First-principles data

| Compound | Space group | System | Functional | Remark | Result |
|---|---|---|---|---|---|
| Ag2 In2 Sb1 Sn1 | P-4m2 | - | MACE-MPA-0 (machine-learned potential) | - | lowest q = 0 optical phonon frequency ν_opt (minus sign if imaginary) 21.75 cm-1 |
| Ba1 Co1 Pd4 | P-6m2 | double counting: fixed, bands: r2scan, kelvin: 600 | r²SCAN+DMFT at 600 K with a fixed double counting | - | relative DMFT spectral weight of the magnetic ions at the poorer gap edge (taken as 0 for no gap or a gap set by a wide band) 0.00 % |
| SiAs2 (silicon diarsenide) | C2/m | - | r²SCAN+rVV10 shifted to the HSE06 gap | - | computed absorption threshold measured from the band-gap energy 0.64 eV; threshold energy for direct absorption of 10 per micrometer 2.71 eV; α at 589 nm (direct transitions only) 4.4 per μm; ideal solar conversion efficiency of a 0.5 micron thick PV cell without phonon-assisted absorption 15.7 % |
| Cd1 Fe1 I4 | I-4 | - | r²SCAN+U+rVV10 | - | computed band gap 2.50 eV |
| Gd2VZnAs2O2 | P-4m2 | - | r²SCAN | - | μ_V 2.24 μ_B |
| In2 O6 Sr3 | I4/mmm | (001)-plane biaxial strain: +1.5% | HLE16 | - | electron effective mass m* 0.39 m0 |
| Ga1 In1 O2 Sc1 | R-3m | - | r²SCAN | - | formation energy -2.13 eV per atom |
| CaMgO2 (calcium magnesium dioxide) | Pmmn | - | r²SCAN | - | F_vib including zero-point energy at 50 K 62 meV per atom; F_vib including zero-point energy at 100 K 61 meV per atom; F_vib including zero-point energy at 200 K 54 meV per atom; F_vib including zero-point energy at 298 K 39 meV per atom; F_vib including zero-point energy at 600 K -43 meV per atom; F_vib including zero-point energy at 1000 K -209 meV per atom |
| Fe1 Nd4 O1 S6 | P63mc | - | r²SCAN | - | electron effective mass m* 5.10 m0 |
| Ni2 Ta1 Te2 | Pnma | - | r²SCAN | - | interlayer slip barrier per unit area 0.60 meV/Å²; sliding energy barrier (higher value if there are two interlayer gaps) 0.60 meV/Å² |
| Ba1 O3 Zn2 | Immm | Na_i | the study of a defect (r²SCAN, against HSE06's band edges) | - | defect formation energy E_f (E_F at midgap, most favorable chemical potentials) 2.21 eV; interstitial E_f at E_F = E_g/2 (elemental chemical potential) 1.54 eV |
| Mg5 O6 V1 | C2/m | - | r²SCAN | doubtful | directional harmonic mean hole mass ⟨1/m_h*⟩⁻¹ 5.521 m0 |